First-principles data

formula, space group, theory, result
Si5GeC6, P31m, PET-OMat-S (machine-learned potential), unit cell volume 129.2 Å³; number of atoms in the cell 12
delta-MoN, P6_3mc, r2SCAN, cell volume V (Z = 8) 161.4 Å³
Sc3TiAl2O9, P-3m1, PBEsol, volume of the conventional unit cell (15 atoms) 152.6 Å³; volume per atom 10.17 Å³
Y2Se2Te, P-3m1, r2SCAN-L, unit cell volume 144.0 Å³; number of formula units Z 1
Ti2AlC MAX phase, P6_3/mmc, OFR2, unit-cell volume (8 atoms) 109.8 Å³
CaAl2SiO6, C2, PBE, cell volume 434.8 Å³; number of atoms in the cell 40; volume per atom 10.87 Å³
dolomite CaMg(CO3)2, -, HSE06+D3, unit-cell volume (hexagonal axes) 314.4 Å³; number of formula units Z 3; volume per atom 10.48 Å³
PdAu, R-3m, SevenNet-l3i5 (machine-learned potential), conventional cell volume (hexagonal axes) 100.6 Å³; number of formula units Z 3
Cd2SeTe, I-42d, TM, unit-cell volume 501.1 Å³; number of formula units Z 4
SnAu2H8, P-1, rev-vdW-DF2, unit cell volume 125.3 Å³; number of formula units Z 1; volume per atom 11.39 Å³
AgCuAu2Sn2, Cmme, r2SCAN, volume of the unit cell (24 atoms) 463.0 Å³
Mg3Mn2N4, Pmmn, HSE06, unit-cell volume 187.9 Å³; number of atoms in the cell 18
B1 LaN, -, r2SCAN+D3, unit cell volume 147.8 Å³; number of formula units Z 4; volume per atom 18.47 Å³
AuSb2, Pa-3, PBEsol, volume of the conventional unit cell 297.4 Å³; number of atoms in the cell 12
Li2RhPb, P4/nmm, r2SCAN, unit cell volume (Z = 2) 133.1 Å³; volume per atom 16.64 Å³
Ho6Ir5, Immm, r2SCAN, cell volume V 460.7 Å³; number of atoms in the cell 22; volume per atom 20.94 Å³
CuZnGa4S8, P1, PBEsol, volume of the conventional unit cell 280.6 Å³; number of formula units Z 1
hcp Ag, P6_3/mmc, WC, conventional cell volume (2 atoms) 33.58 Å³
AlGa3P4, P-43m, PBE, conventional cell volume 167.0 Å³; number of formula units Z 1
MgHg4S5, I-4m2, HISS, cell volume V (20 atoms) 495.8 Å³
W5B21, P6_3/m, LAK, conventional cell volume (52 atoms) 447.7 Å³; volume per atom 8.610 Å³
Cs2ErInBr2Cl4, P4/mnc, r2SCAN+rVV10, cell volume V 702.4 Å³; number of formula units Z 2
K2NaAsBr2Cl4, I4/mmm, r2SCAN, unit-cell volume 584.4 Å³; number of formula units Z 2; volume per atom 29.22 Å³
CeZr2N4, Pnma, r2SCAN, cell volume 364.0 Å³; number of atoms in the cell 28